{"formula": "rhombohedral BaBiO3", "sg": "#146", "case": "Sn incorporated on the Bi sublattice (site 2 of 2), 1 in 8", "xc": "DFT (LDA)", "remark": "doubtful: a missing or small moment may come from starting with too little spin, or none", "calculated HOMO-LUMO energy gap ΔEHL [eV]": 0.000}
{"formula": "rhombohedral Hg3ZnSe2Te2", "sg": "#160", "xc": "DFT-HSE06", "calculated HOMO-LUMO energy gap ΔEHL [eV]": 0.000}
{"formula": "monoclinic Ag2In2S3Te", "sg": "#5", "case": "As incorporated on the Te sublattice, 12.5% As", "xc": "BEEF-vdW", "calculated HOMO-LUMO energy gap ΔEHL [eV]": 0.128}
{"formula": "Al6NP4As", "sg": "Pm", "case": "neutral P vacancy (site 1 of 4), 24-atom cell", "xc": "DFT-PBEsol", "calculated HOMO-LUMO energy gap ΔEHL [eV]": 0.000}
{"formula": "TaFe2Al", "sg": "P4/mmm", "case": "Zn substituting for Al, 1 in 8", "xc": "DFT-r2SCAN", "calculated HOMO-LUMO energy gap ΔEHL [eV]": 0.000}
{"formula": "monoclinic Ag2Te3Mo3O16", "sg": "#5", "case": "neutral native Te interstitial, 24-atom cell", "xc": "DFT-HSE06", "calculated HOMO-LUMO energy gap ΔEHL [eV]": 1.036, "total magnetization of the cell [μ_B]": 4}
{"formula": "stannite Cu2CdSiTe4", "sg": "#121", "case": "W incorporated on the Cd sublattice, 1 in 4", "xc": "DFT-r2SCAN", "remark": "doubtful: the moment doesn't fit the electron count, so bands are partly filled on this k-mesh", "calculated HOMO-LUMO energy gap ΔEHL [eV]": 0.000}
{"formula": "hexagonal WSi2", "case": "La incorporated on the W sublattice, 1 in 9", "xc": "DFT-HSE06", "calculated HOMO-LUMO energy gap ΔEHL [eV]": 0.000}